First-principles data

When ordered Zn<sub>2</sub>PdGa<sub>0.5</sub>Al<sub>0.5</sub> (P-6m2) is calculated with r2SCAN, the density ρ is 7.716 g/cc, the mean distance to the closest neighbouring atom is 2.520 Å, the lattice parameter a is 4.229 Å, the cell parameter along the c axis is 7.935 Å and the Zn-site bond length averaged over the 11 nearest neighbours is 2.758 Å.